Compound & Space group & Theory & Remark & Result \\
\hline
anti-Ruddlesden-Popper Ca$_{4}$OSb$_{2}$ & I4/mmm & the RPA on formation and cohesion (on r²SCAN's orbitals) & - & ACFDT-RPA formation energy -1.81 eV atom⁻¹; atomisation energy per atom within the random phase approximation (RPA) 3.83 eV atom⁻¹ \\
potassium copper arsenide KCu$_{2}$As & I4$_{1}$/amd & the RPA on formation and cohesion (on r²SCAN's orbitals) & - & ACFDT-RPA formation energy -0.16 eV atom⁻¹ \\
intermetallic SrSn$_{3}$ & I4/mmm & the RPA on formation and cohesion (on r²SCAN's orbitals) & from white Sn & ACFDT-RPA formation energy -0.458 eV atom⁻¹ \\
CoPt2 & I41/amd & the RPA on formation and cohesion (on r²SCAN's orbitals) & from ferromagnetic hcp Co & ACFDT-RPA formation energy -0.16 eV atom⁻¹ \\
molybdenum cobalt boride MoCoB & Pnma & the RPA on formation and cohesion (on r²SCAN's orbitals) & from ferromagnetic hcp Co & ACFDT-RPA formation energy -0.40 eV atom⁻¹ \\
barium antimonide Ba$_{2}$Sb & I4/mmm & the RPA on formation and cohesion (on r²SCAN's orbitals) & - & ACFDT-RPA formation energy -1.04 eV atom⁻¹; atomisation energy per atom within the random phase approximation (RPA) 3.15 eV atom⁻¹ \\